DFT results

r²SCAN+U+rVV10 predicts that K2NiI4 (space group P-1) has a 3p orbital population per K atom (occupied states) of 6.0, a VBM-referenced center of mass of the occupied K 3p partial DOS of -12.81 eV, a 3d orbital population per Ni atom (occupied states) of 8.4, a VBM-referenced center of mass of the occupied Ni 3d partial DOS of -3.75 eV, a 5p orbital population per I atom (occupied states) of 5.6 and a VBM-referenced center of mass of the occupied I 5p partial DOS of -1.19 eV.
r2SCAN gives tetragonal BaRhInGe (space group P4/nmm, No. 129) a 5p orbital population per In atom (occupied states) of 2.2, a band center ε_5p − E<sub>F</sub> of occupied In states of -2.37 eV, a 4s orbital population per Ge atom (occupied states) of 1.6, a band center ε_4s − E<sub>F</sub> of occupied Ge states of -8.85 eV, a 4p orbital population per Ge atom (occupied states) of 3.1 and a band center ε_4p − E<sub>F</sub> of occupied Ge states of -2.99 eV.
r2SCAN predicts that hexagonal Ca<sub>2</sub>AuZn<sub>2</sub>P<sub>3</sub> (space group P6<sub>3</sub>/mmc, No. 194) has a 5d orbital population per Au atom (occupied states) of 9.4, a band center ε_5d − E<sub>F</sub> of occupied Au states of -6.17 eV, a 3d orbital population per Zn atom (occupied states) of 10, a band center ε_3d − E<sub>F</sub> of occupied Zn states of -8.43 eV, a 3p orbital population per P atom (occupied states) of 4.7 and a band center ε_3p − E<sub>F</sub> of occupied P states of -3.95 eV.
r2SCAN predicts that tetragonal MnCoZnGa (space group I-42m, No. 121) has a 3d orbital population per Mn atom (occupied states) of 5.8, a band center ε_3d − E<sub>F</sub> of occupied Mn states of -3.18 eV, a 3d orbital population per Co atom (occupied states) of 8.0, a band center ε_3d − E<sub>F</sub> of occupied Co states of -2.05 eV, a 3d orbital population per Zn atom (occupied states) of 9.9 and a band center ε_3d − E<sub>F</sub> of occupied Zn states of -7.79 eV.
r²SCAN+rVV10 gives orthorhombic Y<sub>4</sub>SnS<sub>2</sub> (space group Cmcm, No. 63) a 3p orbital population per S atom (occupied states) of 4.6 and a band center ε_3p − E<sub>F</sub> of occupied S states of -5.22 eV.
r2SCAN gives tetragonal VPt<sub>12</sub>Sn<sub>3</sub> (space group P4/mmm, No. 123) a 5p orbital population per Sn atom (occupied states) of 2.5 and a band center ε_5p − E<sub>F</sub> of occupied Sn states of -5.53 eV.
r2SCAN gives orthorhombic La<sub>3</sub>RuC<sub>3</sub> (space group Cmcm, No. 63) a 5d orbital population per La atom (occupied states) of 2.0, a 4f orbital population per La atom (occupied states) of 0.2, a band center ε_4f − E<sub>F</sub> of occupied La states of -2.02 eV, a 4d orbital population per Ru atom (occupied states) of 6.9, a band center ε_4d − E<sub>F</sub> of occupied Ru states of -3.63 eV and a 2p orbital population per C atom (occupied states) of 3.1.
r²SCAN+rVV10 gives monoclinic C<sub>5</sub>H<sub>8</sub>O<sub>4</sub> (space group C2/c, No. 15) a 2p orbital population per C atom (occupied states) of 2.5, a VBM-referenced center of mass of the occupied C 2p partial DOS of -4.17 eV, a 1s orbital population per H atom (occupied states) of 0.6, a VBM-referenced center of mass of the occupied H 1s partial DOS of -4.51 eV, a 2p orbital population per O atom (occupied states) of 4.7 and a VBM-referenced center of mass of the occupied O 2p partial DOS of -3.31 eV.
r2SCAN gives Sr2PdSi (space group Amm2) a 4d orbital population per Pd atom (occupied states) of 9.5, a band center ε_4d − E<sub>F</sub> of occupied Pd states of -3.23 eV, a 3p orbital population per Si atom (occupied states) of 3.8 and a band center ε_3p − E<sub>F</sub> of occupied Si states of -1.93 eV.
r2SCAN gives tetragonal Sr<sub>2</sub>PdPt<sub>4</sub>As<sub>3</sub> (space group P-4m2, No. 115) a 4p orbital population per As atom (occupied states) of 3.7 and a band center ε_4p − E<sub>F</sub> of occupied As states of -4.37 eV.
r2SCAN gives La6Co13Pb (space group I4/mcm) a 5d orbital population per La atom (occupied states) of 2.4, a band center ε_5d − E<sub>F</sub> of occupied La states of -1.68 eV, a 4f orbital population per La atom (occupied states) of 0.2, a band center ε_4f − E<sub>F</sub> of occupied La states of -1.26 eV, a 3d orbital population per Co atom (occupied states) of 7.7 and a band center ε_3d − E<sub>F</sub> of occupied Co states of -2.66 eV.
r2SCAN gives orthorhombic La<sub>2</sub>ZnScS<sub>5</sub> (space group Cmc2<sub>1</sub>, No. 36) a 3p orbital population per S atom (occupied states) of 4.8 and a band center ε_3p − E<sub>F</sub> of occupied S states of -4.66 eV.